r2SCAN meta-GGA predicts that La2NiIr4Sn3 (P-4m2) has a ρλ product along the least favorable axis of 124 ×10⁻¹⁶ Ω m².

r2SCAN meta-GGA predicts that Ag$_4$Cu$_2$Sr$_3$ (C2/m, #12) has a ρλ product along the least favorable axis of 25.6 ×10⁻¹⁶ Ω m².

r2SCAN meta-GGA gives Ag$_3$Zn$_5$ (Cmmm, #65) a ρλ product along the least favorable axis of 10.4 ×10⁻¹⁶ Ω m².

r2SCAN meta-GGA predicts that GaRu$_6$V$_5$ (Cmmm, #65) has a ρλ product along the least favorable axis of 17.7 ×10⁻¹⁶ Ω m² and a transport spin polarisation of 29 %.